formula & theory & remark & result \\
\hline
tetragonal YPO$_{4}$(100)/trigonal La$_{2}$O$_{2}$Se(0001) stack & r2SCAN+rVV10 & - & ideal work of separation 1.37 J m⁻²; minimum interfacial distance 2.15 Å; interfacial dipole 1.01 eV \\
cubic Na(111)/rhombohedral Pd$_{20}$Te$_{7}$(10-11) stack & r2SCAN+rVV10 & - & ideal work of separation 1.55 J m⁻²; minimum interfacial distance 2.75 Å; contact potential difference -2.24 eV \\
Au(111) on HfO2(101) (tetragonal zirconia structure) & r2SCAN+rVV10 & this method failed a lab check: a work of adhesion's change between two substrates & ideal work of separation 0.70 J m⁻²; work of adhesion (lesser of the work of separation and twice the metal surface energy) 0.70 J m⁻²; contact angle 115 ° \\
I-42d CuAlS2(110) on F-43m GaP(110) & r2SCAN+rVV10 & - & ideal work of separation 1.65 J m⁻²; minimum interfacial distance 2.23 Å; interfacial dipole 0.137 eV \\
SiO$_{2}$(001) [P4$_{1}$2$_{1}$2]/tetragonal KAlF$_{4}$(001) stack & r2SCAN+rVV10 & - & ideal work of separation 1.42 J m⁻²; minimum interfacial distance 1.71 Å; interfacial dipole 5.02 eV \\
cubic CoSi$_{2}$(110)/cubic AlP(110) stack & r2SCAN+rVV10 & this method failed a lab check: work of separation & ideal work of separation 2.21 J m⁻² \\
cubic HoN(100)/cubic Ge(111) stack & r2SCAN+rVV10 & - & ideal work of separation 1.31 J m⁻²; minimum interfacial distance 1.97 Å; interfacial dipole -1.41 eV \\
cubic TbHg(111)/trigonal PdTe$_{2}$(0001) stack & r2SCAN+rVV10 & - & ideal work of separation 2.37 J m⁻²; minimum interfacial distance 2.88 Å; contact potential difference -2.05 eV \\
Sn(100)/TiSi$_{2}$(111) (C49 type) & r2SCAN+rVV10 & - & ideal work of separation 1.20 J m⁻²; work of adhesion (lesser of the work of separation and twice the metal surface energy) 1.19 J m⁻²; contact angle 0 °; interface spacing 2.09 Å \\
tetragonal ScVO$_{4}$(101)/cubic GaP(110) stack & r2SCAN+rVV10 & - & ideal work of separation 0.66 J m⁻²; minimum interfacial distance 2.01 Å; interfacial dipole -0.95 eV \\
hexagonal MoTe$_{2}$(0001)/cubic InSb(111)A stack & r2SCAN+rVV10 & - & ideal work of separation 0.332 J m⁻²; minimum interfacial distance 3.54 Å \\
orthorhombic Sr$_{3}$Sn$_{2}$O$_{7}$(100)/orthorhombic BaZnOS(010) stack & r2SCAN+rVV10 & - & ideal work of separation 0.37 J m⁻²; minimum interfacial distance 2.89 Å; interfacial dipole -1.17 eV \\